First-principles data

DFT (r2SCAN) predicts that the (10-11) surface of V2GaC [P63/mmc] (ending in C over Ga and, on the other side, ending in Ga over V) has a mean specific surface energy of 2.51 J/m² and a directionally averaged mean tensile surface stress f of 1.4 N/m.
r2SCAN shifted to the HSE06 gap gives orthorhombic Sr2ZnS3 [No. 62] a refractive index along the a axis at 589 nm of 2.28, a n (E ∥ b, λ = 589 nm) of 2.30 and an index of refraction for c-polarized light (589 nm) of 2.28.
DFT (r2SCAN) gives ZrTaFe2 [P4/mmm] an unscreened plasma energy of the conduction electrons of 3.96 eV, a lowest volume plasmon energy E_p of 19.73 eV, a percentage of solar radiation absorbed by an opaque slab of 42 %, a light transmittance τ_v of a 10 nm layer of 19 % and an average interband ε₂ between 800 and 2500 nm of 35.
r2SCAN+rVV10 gives tetragonal BaRuGe [No. 129] a principal EFG component V_zz at the Ba site of -1.16 ×10²¹ V/m², an EFG asymmetry parameter η at the Ba site of 0.00, a magnitude of the Ba quadrupole coupling constant of 6.62 MHz, a highest NQR transition frequency for Ba of 3.31 MHz, a principal EFG component V_zz at the Ru site of 7.47 ×10²¹ V/m² and an EFG asymmetry parameter η at the Ru site of 0.00.
DFT (r2SCAN) predicts that tetragonal Hf2CoZn [No. 123] has a resistivity × MFP, worst axis of 28.5 ×10⁻¹⁶ Ω m².
GW (G0W0@r2SCAN) predicts that tetragonal MgNiO2 [No. 141] has a calculated lowest direct bandgap of 4.57 eV, a calculated band-gap energy (incl. SOC) of 4.39 eV, a quasiparticle residue at the top of the valence band of 0.67 and a Z(CBM) of 0.67.
r2SCAN+rVV10 shifted to the HSE06 gap gives Lu2SiAt2 [R-3m] a zero-frequency electronic refractive index of 3.41, an electronic dielectric constant of 11.7, a n(589 nm) of 2.98, a long-wavelength refractive-index anisotropy of 0.746, a birefringence at 589 nm of 0.388 and an absorption threshold for vertical transitions at α = 1 μm⁻¹ of 1.05 eV.
r2SCAN with HSE06 band edges gives substitutional Fe on the Be site in chalcopyrite BeSiP2 an unpaired electron number in the q = +1 state of 5, an unpaired electron number in the q = 0 state of 4 and an unpaired electron number in the q = -1 state of 3.
DFT (r2SCAN) gives tetragonal Pt2CuIn [No. 123] an rms vibrational amplitude of platinum along a single axis at T = 0 K of 0.031 angstrom, an rms vibrational amplitude of copper along a single axis at T = 0 K of 0.045 angstrom and an rms vibrational amplitude of indium along a single axis at T = 0 K of 0.034 angstrom.
hybrid DFT (HSE06) predicts that substitutional Nb on the Zr site in orthorhombic ZrSnS3 [No. 62] has a (+1/0) defect level above the top of the valence band of 0.78 eV, a (+1/0) defect level below the bottom of the conduction band of 0.75 eV, a (0/−1) defect level above the top of the valence band of 1.25 eV, a (0/−1) defect level below the bottom of the conduction band of 0.27 eV, a (−1/−2) defect level above the top of the valence band of 1.51 eV and a (−1/−2) defect level below the bottom of the conduction band of 0.02 eV.
DFT (r2SCAN) predicts that tetragonal Zr2TiInC [No. 123] has an unscreened plasma energy of the conduction electrons of 2.91 eV, a smallest eigenvalue of the unscreened plasma frequency tensor of 2.85 eV, a lowest volume plasmon energy E_p of 15.91 eV, a percentage of solar radiation absorbed by an opaque slab of 52 %, a light transmittance τ_v of a 10 nm layer of 20 % and a spectral width of the indefinite-permittivity range of 0.00 eV.
HSE06 with spin–orbit coupling gives electrons in orthorhombic SnO2 [No. 60] a S (300 K, doping 1e+18 cm⁻³) of -304 uV/K, a S (300 K, doping 1e+19 cm⁻³) of -128 uV/K and a S (300 K, doping 1e+20 cm⁻³) of -35 uV/K.
DFT (r2SCAN) predicts that cubic LaAg3Ti4O12 [No. 204] has a modulus of elasticity in shear of 90.2 GPa, a Young's modulus E of 237 GPa, a Poisson's ratio of 0.31, a D_calc of 6.28 g/cm3, a bulk modulus of 209 GPa and a universal elastic anisotropy (A_U) of 0.13.
DFT (r2SCAN) gives PuPtHg [Cmcm] an occupation n_6d per Pu atom of 2.5, a DOS-weighted average of E − E_F over occupied Pu 6d states of -3.17 eV, an occupation n_5f per Pu atom of 5.4, a DOS-weighted average of E − E_F over occupied Pu 5f states of -0.94 eV, an occupation n_5d per Pt atom of 8.9 and a DOS-weighted average of E − E_F over occupied Pt 5d states of -3.50 eV.
r2SCAN+rVV10 gives Li2PaSe3 [Immm] an occupation n_6d per Pa atom of 2.4, an occupation n_5f per Pa atom of 1.8, a Pa 5f-band center vs. VBM (occupied states) of -1.08 eV, an occupation n_4p per Se atom of 4.7 and a Se 4p-band center vs. VBM (occupied states) of -3.15 eV.
In experiments on ZnGeAs2 (I-42d), the transverse speed of sound is 2.73 km/s and the Debye temperature is 263 K (from elastic constants). r2SCAN+D3 gives chalcopyrite ZnGeAs2 a compressional wave velocity v_p of 4.96 km s⁻¹, a transverse sound velocity v_t of 2.88 km s⁻¹ and a T_D of 336 K.